First-principles data

HSE06 with spin–orbit coupling gives conduction electrons in Ca₆GaN₅ [No. 193] a S (900 K, doping 1e+18 cm⁻³) of -517 μV K⁻¹, a S (900 K, doping 1e+19 cm⁻³) of -321 μV K⁻¹ and a S (900 K, doping 1e+20 cm⁻³) of -145 μV K⁻¹. r2SCAN+rVV10 predicts that HfVS3Te [P3m1] (+3% biaxial strain in the (0001) plane) has a density of electronic states g(E) within roughly 0.2 eV on either side of the Fermi level of 0.375 states/eV per atom, a spin polarisation in the vicinity of the Fermi level of 80.99 %, a largest atomic spin magnetic moment of 1.557 μB, an E(ε) − E(0) of 16.05 meV per atom and a mean in-plane normal stress in the tension-positive convention of 3.794 GPa.